{"formula": "Na2LiIrBr6", "sg": "R3", "xc": "r2SCAN+SOC", "r2SCAN+SOC band gap [eV]": 2.14}
{"formula": "rock-salt magnesium oxide", "xc": "r2SCAN", "average κ_L at room temperature [W/(m K)]": 61.18, "Tr(κ_L)/3 at room temperature with zero isotopic mass variance [W/(m K)]": 70.26, "experiment": "thermal conductivity 37.7 W/(m K) (298 K)"}
{"formula": "FePS", "sg": "P21/c", "xc": "r2SCAN", "b-axis hole effective mass [m_0]": 1.2, "m_h* (4° from a) [m_0]": 1.9, "hole mass 4° off the ab-plane normal [m_0]": 5.0}
{"formula": "YCuAgAl", "sg": "F-43m", "xc": "r2SCAN", "reflectance at 450 nm [%]": 46, "reflectance at 550 nm [%]": 57, "reflectance at 633 nm [%]": 47, "reflectance at 650 nm [%]": 48}
{"formula": "FeCo3Ga2", "sg": "P-3m1", "xc": "r2SCAN", "modulus of rigidity [GPa]": 102, "Young's modulus E [GPa]": 260, "Poisson's ratio ν": 0.27, "mass per unit volume [g cm⁻³]": 8.91, "bulk modulus B [GPa]": 188, "universal anisotropy": 0.83}
{"formula": "LiSb3O8", "sg": "P21/c", "xc": "r2SCAN", "lithium electric field gradient (V_zz) [×10²¹ V/m²]": -0.063, "η_Q(Li)": 0.63, "Li NQCC (absolute value) [MHz]": 0.061, "highest pure quadrupole resonance frequency of lithium [MHz]": 0.033}
{"formula": "HfTiN2", "sg": "P63/mmc", "case": "neutral Ti vacancy, 32-atom cell, from the pure elements", "xc": "PET-OMAD-S (machine-learned potential)", "E_f [eV]": 3.8}
{"formula": "Ti3Rh2Cu", "sg": "P4/mmm", "xc": "r2SCAN", "unscreened plasma frequency [eV]": 3.51, "r.m.s. Fermi speed [×10⁵ m/s]": 3.01, "product of resistivity and mean free path [×10⁻¹⁶ Ω m²]": 12.8, "minimum plasma energy ħω_p [eV]": 1.68, "maximum plasma energy ħω_p [eV]": 4.13, "ρλ along the most favorable axis [×10⁻¹⁶ Ω m²]": 9.22}